Simulation summary

## LiMg2Sn2 (I4/mmm)
PBE results
conventional cell volume (10 atoms): 232.8 Å³

## Y2Si2O7 (P21/m)
r2SCAN+D3(BJ)-ATM results
unit-cell volume: 280.5 Å³
number of atoms in the cell: 22

## cubic antiperovskite Sr$_3$NAs
PBEsol results
cell volume: 129.0 Å³
number of formula units Z: 1
volume per atom: 25.80 Å³

## Sc6Co2Pd (Immm)
r2SCAN results
cell volume (Z = 4): 687.2 Å³
volume per atom: 19.09 Å³

## ordered Cd$_{0.5}$Zn$_{0.5}$S (P$\bar{4}$m2, tetragonal)
HSE06 results
unit cell volume: 90.32 Å³
number of atoms in the cell: 4
volume per atom: 22.58 Å³

## ordered CdS$_{0.2}$Te$_{0.8}$ (Cm, monoclinic)
Stillinger-Weber (force field) results
unit-cell volume (20 atoms): 639.4 Å³

## Na2BeCl4 (Pnma)
r2SCAN results
cell volume V: 652.1 Å³
number of atoms in the cell: 28

## ZrCd$_2$ (I4/mmm, tetragonal)
PBEsol results
unit cell volume: 122.7 Å³
number of atoms in the cell: 6

## Cs$_2$TlTiOF$_5$ (I4mm, tetragonal)
r2SCAN results
unit cell volume (20 atoms): 392.8 Å³
volume per atom: 19.64 Å³

## galena (lead sulfide)
PET-OMat (a learned potential that was trained on PBE), at its own relaxed structure and not DFT's results
conventional cell volume (8 atoms): 216.3 Å³
volume per atom: 27.04 Å³

## Cs$_2$KRbAu$_2$P$_2$ (Pm, monoclinic)
SevenNet-l3i5 (machine-learned potential) results
unit cell volume (8 atoms): 272.9 Å³

## CsTlHBr (P4mm, tetragonal)
PET-MAD-S 1.6 (machine-learned potential) results
cell volume V (4 atoms): 148.8 Å³
volume per atom: 37.20 Å³

## Ga$_2$NP (P3m1, trigonal)
SCAN results
unit cell volume: 62.23 Å³
number of atoms in the cell: 4

## Pt$_3$Sn$_2$SeS$_9$ (Cm, monoclinic)
rev-vdW-DF2 results
cell volume V: 619.1 Å³
number of formula units Z: 2

## Ag$_2$GaInO$_4$ (P$\bar{3}$m1, trigonal)
r2SCAN results
conventional cell volume: 107.1 Å³
number of formula units Z: 1

## CaRuB (P4/nmm, tetragonal)
r2SCAN+rVV10 results
cell volume (6 atoms): 126.3 Å³

## carlinite (thallium(I) sulfide)
vdW-DF3-opt2 results
volume of the unit cell (hexagonal axes, 81 atoms): 2393 Å³

## BaTiP$_2$ (R$\bar{3}$m, rhombohedral)
r2SCAN results
cell volume (hexagonal axes, Z = 3): 273.5 Å³

## Ba$_2$ScTaO$_6$ (P4/mmm, tetragonal)
MACE-MPA-0 (machine-learned potential) results
conventional cell volume (10 atoms): 145.0 Å³
volume per atom: 14.50 Å³

## NiCu7Zn4 (P-1)
r2SCAN results
cell volume: 143.9 Å³
number of formula units Z: 1

## C12H8N4NiO2 (P21/c)
r2SCAN+rVV10 results
conventional cell volume (54 atoms): 548.6 Å³

## CdZn$_2$PSb (P4mm, tetragonal)
PET-OMat-S (machine-learned potential) results
conventional cell volume (Z = 1): 118.4 Å³
volume per atom: 23.68 Å³

## Nb$_3$AsP$_2$ (Cm, monoclinic)
MACE-MPA-0 (machine-learned potential) results
unit cell volume (Z = 4): 387.7 Å³

## Na5PS (P4/mmm)
PET-OMat-S (machine-learned potential) results
volume of the conventional unit cell (7 atoms): 156.8 Å³